Calculated properties

Task: estimate the r2SCAN result for Zn₂SnS₄ (space group #121).
Answer: highest electromechanical coupling k² in the thickness-shear mode 1.1 %, highest transverse thin-film piezoelectric coefficient e_31,f 0.22 C m⁻² and maximum energy harvesting figure of merit 0.59 GPa

Task: estimate the r2SCAN result for Y₃Bi₅O₁₂ (space group #217).
Answer: highest electromechanical coupling k² in the thickness-shear mode 0.9 %, highest transverse thin-film piezoelectric coefficient e_31,f 0.28 C m⁻² and maximum energy harvesting figure of merit 0.49 GPa

Task: estimate the r2SCAN result for chalcopyrite MgSiN₂.
Answer: highest electromechanical coupling k² in the thickness-shear mode 6.2 %, highest transverse thin-film piezoelectric coefficient e_31,f 1.24 C m⁻² and maximum energy harvesting figure of merit 17.5 GPa

Q: What does r²SCAN+rVV10 and r²SCAN give for BaCu₂GeSe₄ (space group #152)?
A: The highest electromechanical coupling k² in the thickness-shear mode is 0.1 %, the highest transverse thin-film piezoelectric coefficient e_31,f is 0.07 C m⁻² and the maximum energy harvesting figure of merit is 0.04 GPa.

Q: What does r²SCAN+rVV10 and r²SCAN give for Zn₃TeSe₂ (space group #9)?
A: The highest electromechanical coupling k² in the thickness-shear mode is 0.0 %, the highest transverse thin-film piezoelectric coefficient e_31,f is 0.01 C m⁻² and the maximum energy harvesting figure of merit is 0 GPa.

Task: estimate the r²SCAN+U and HSE06 result for Zr₉VO₂₀ (space group #1).
Answer: highest electromechanical coupling k² in the thickness-shear mode 2.5 %, highest transverse thin-film piezoelectric coefficient e_31,f 0.63 C m⁻² and maximum energy harvesting figure of merit 2.7 GPa

Q: What does r²SCAN+rVV10 and HSE06 give for ZnMnTeSe (space group #160)?
A: The highest electromechanical coupling k² in the thickness-shear mode is 0.3 %, the highest transverse thin-film piezoelectric coefficient e_31,f is 0.10 C m⁻² and the maximum energy harvesting figure of merit is 0.12 GPa.

Q: What does r2SCAN give for InGa2N3 (space group Cmc21)?
A: The highest electromechanical coupling k² in the thickness-shear mode is 4.0 %, the highest transverse thin-film piezoelectric coefficient e_31,f is 0.85 C m⁻² and the maximum energy harvesting figure of merit is 6.5 GPa.

Q: What does r2SCAN give for ZnS (space group #156)?
A: The highest electromechanical coupling k² in the thickness-shear mode is 0.4 %, the highest transverse thin-film piezoelectric coefficient e_31,f is 0.16 C m⁻² and the maximum energy harvesting figure of merit is 0.32 GPa.

Q: What does r²SCAN+rVV10 and r²SCAN give for CdIn₄P₄S (space group #160)?
A: The highest electromechanical coupling k² in the thickness-shear mode is 0.3 %, the highest transverse thin-film piezoelectric coefficient e_31,f is 0.13 C m⁻² and the maximum energy harvesting figure of merit is 0.2 GPa.

Task: estimate the r²SCAN+U and HSE06 result for VP₂O₇ (space group #43).
Answer: highest electromechanical coupling k² in the thickness-shear mode 6.2 %, highest transverse thin-film piezoelectric coefficient e_31,f 0.23 C m⁻² and maximum energy harvesting figure of merit 1.2 GPa

Q: What does r²SCAN+U and HSE06 give for V₂MoSiO₆ (space group #1)?
A: The highest electromechanical coupling k² in the thickness-shear mode is 4.6 %, the highest transverse thin-film piezoelectric coefficient e_31,f is 1.01 C m⁻² and the maximum energy harvesting figure of merit is 9.1 GPa.

Q: What does r²SCAN+rVV10 and r²SCAN give for SrGa2Te4 (space group I422)?
A: The highest electromechanical coupling k² in the thickness-shear mode is 0.1 %, the highest transverse thin-film piezoelectric coefficient e_31,f is 0.09 C m⁻² and the maximum energy harvesting figure of merit is 0.08 GPa.

Task: estimate the r²SCAN+U and HSE06 result for ZnFeO(PO₄) (space group #9).
Answer: highest electromechanical coupling k² in the thickness-shear mode 9.7 %, highest transverse thin-film piezoelectric coefficient e_31,f 1.24 C m⁻² and maximum energy harvesting figure of merit 10.8 GPa

Q: What does r2SCAN give for Li8N2Se (space group I41md)?
A: The highest electromechanical coupling k² in the thickness-shear mode is 6.0 %, the highest transverse thin-film piezoelectric coefficient e_31,f is 0.64 C m⁻² and the maximum energy harvesting figure of merit is 2.4 GPa.

Q: What does r2SCAN give for Sc₄C₃ (space group #220)?
A: The highest electromechanical coupling k² in the thickness-shear mode is 5.4 %, the highest transverse thin-film piezoelectric coefficient e_31,f is 1.51 C m⁻² and the maximum energy harvesting figure of merit is 4.8 GPa.